Simulation summary

r2SCAN meta-GGA gives hexagonal TaPd3 (#194) a resistivity from phonons at 300 K (in the basal plane) of 21.33 μΩ cm, a resistivity from phonons at 300 K (along c) of 35.37 μΩ cm, an electron-phonon coupling constant λ of 0.377 and an electrons' mean free path at 300 K of 9.835 nm. r2SCAN meta-GGA gives TlAg2CaF8 (P2/m) a volume of 14 Å³ per atom. r²SCAN+rVV10 with HSE06 band edges predicts that a cubic AlAs(110)/cubic KBr(110) heterostructure has a valence offset (film less substrate) of 2.07 eV and a conduction offset (film less substrate) of -1.47 eV. r2SCAN meta-GGA predicts that Ti5Ru4Zn (P4/mmm) has a shear modulus of 105 GPa, a Young's modulus of 269 GPa, a Poisson ratio of 0.28, a density of 8.08 g/cm³, a hydrostatic bulk modulus of 200 GPa and a universal anisotropy index of 0.13. r2SCAN meta-GGA predicts that AgTlGeSe4 (I-4) has a volume of 27 Å³ per atom. HSE06 hybrid DFT gives Zn5S2SeTe2 (R3m) (+0.5% uniaxial strain along [1-100]) a lowest optical phonon at the zone centre (negative if imaginary) of 34.96 cm⁻¹. r2SCAN meta-GGA gives tetragonal CaYMg30O32 (#123) an energy of formation of -2.9 eV per atom. r²SCAN+rVV10 predicts that monoclinic Li2CdPuCl8 (#10) has a mean electron mass of 6.10 electron masses. r2SCAN meta-GGA predicts that ε-AuSn2 has a states at the Fermi level of 0.32 per eV per atom. HSE06 hybrid DFT predicts that Ba4Be3SiO6N2 (C2) has a calculated least direct gap of 4.26 eV. DFT (PBEsol) predicts that MnFeB2 (Amm2) has a plasma energy (carriers by spin, majority) of 2.6 eV, a states at Fermi level (carriers by spin, majority) of 0.16 per eV per atom, an electron phonon coupling lambda (carriers by spin, majority) of 0.24, a transport electron phonon coupling (carriers by spin, majority) of 0.25, a plasma energy (carriers by spin, minority) of 3.4 eV and a states at Fermi level (carriers by spin, minority) of 0.38 per eV per atom. HSE06 hybrid DFT gives monoclinic DyErY2N4 (#10) (remark: 4f levels left out) a calculated band gap of 1.0 eV. r2SCAN meta-GGA predicts that LaNi2Si2N (I4/mmm) has a field gradient Vzz (La) of 1.07 ×10²¹ V/m², a field gradient's asymmetry (La) of 0.00, a quadrupole coupling size (La) of 5.32 MHz, a highest NQR line (La) of 1.14 MHz, a field gradient Vzz (Ni) of -3.22 ×10²¹ V/m² and a field gradient's asymmetry (Ni) of 0.00. r²SCAN with HSE06 band edges predicts that a substitutional La impurity at the Sr site (La_Sr) in hexagonal Sr4Ta2O9 (#176) (2b (0, 0, 0)) (remark: further charges may be stable) has a transition level above valence band (+1/0) of 4.78 eV and a transition level below conduction band (+1/0) of 1.11 eV. r2SCAN meta-GGA gives tetragonal Ba2CoPtN (#123) (at 2 GPa) a volume of 22 Å³ per atom. DSH predicts that monoclinic CdNb2O6 (#12) (-2.4% isotropic strain within the (001) plane) has a calculated smallest direct gap of 5.973 eV and a median energy of the optical transitions of 10.38 eV.